First-principles data

Q: What does r2SCAN meta-GGA give for Fe₃Rh₃Sn₂ in Pmmm?
A: The mean energy of a set of vacancies is 0.70 eV.

Task: estimate the r2SCAN meta-GGA result for Ti2TaSi2 in P4/mbm.
Answer: mean energy of a set of vacancies 3.02 eV